Simulation summary

Na5AuO2Se in P4/mmm by r2SCAN -> bulk over shear modulus 2.28, longitudinal sound speed 3.99 km/s, transverse sound speed 2.10 km/s, mean sound speed 2.34 km/s, Debye temperature 257 K, minimum lattice thermal conductivity 0.62 W/(m K)